We ran r²SCAN+rVV10 on orthorhombic strontium zirconate (SrZrO3) (space group #62) and found that its unit-cell volume is 275.4 Å³, its number of formula units Z is 4 and its volume per atom is 13.77 Å³. We ran r2SCAN on rhombohedral Li2N2SrZn (space group #166) and found that its volume of the conventional unit cell (hexagonal axes, 18 atoms) is 250.7 Å³. When PbCl2-type thorium disulfide (space group #62) is calculated with r²SCANh, the unit-cell volume is 270.8 Å³ and the number of atoms in the cell is 12. When hexagonal F4LaLi (space group #187) is calculated with SevenNet-0 (machine-learned potential), the unit cell volume is 75.99 Å³ and the number of formula units Z is 1.